Computed values

When La3CuAg2 (space group P4/mmm) is calculated with r2SCAN meta-GGA (remark: metallic, and in good metals electrons carry most of the heat), the bulk over shear modulus is 2.90, the longitudinal sound speed is 3.31 km/s, the transverse sound speed is 1.61 km/s, the mean sound speed is 1.81 km/s, the Debye temperature is 180 K and the minimum lattice thermal conductivity is 0.41 W/(m K).
We ran r2SCAN meta-GGA on NbCoRh intermetallic (space group Cmcm) (remark: metallic, and in good metals electrons carry most of the heat) and found that its bulk over shear modulus is 2.57, its longitudinal sound speed is 5.61 km/s, its transverse sound speed is 2.84 km/s, its mean sound speed is 3.18 km/s, its Debye temperature is 394 K and its minimum lattice thermal conductivity is 1.1 W/(m K).